When HNaTe [P2₁/m] is calculated with vdW-DF3-opt2, the V/N is 23.5 Å³/atom.
When CrIr₂ [Pnma] is calculated with r²SCAN, the V/N is 13.6 Å³/atom.
We ran r²SCAN+rVV10 on a substitutionally disordered alloy of NbSe₀.₅S₁.₅ [P6₃/mmc] and found that its V/N is 20.3 Å³/atom.
When CeK₃P₂ [Ibam] is calculated with r²SCAN+rVV10, the V/N is 36.0 Å³/atom.
When GeSnY₂ [Amm2] (superlattice with 3/3 periodicity) is calculated with r²SCAN, the V/N is 25.1 Å³/atom.
We ran r²SCAN on AlGeO₄Rb [P31c] and found that its V/N is 16.0 Å³/atom.
We ran r²SCAN on Al3NbO6 [Cm] (no spin) and found that its V/N is 10.1 Å³/atom.
When stannite-type Cu₂HgS₄Sn ((001)-plane biaxial strain: +1.5%) is calculated with LDA, the V/N is 20.7 Å³/atom.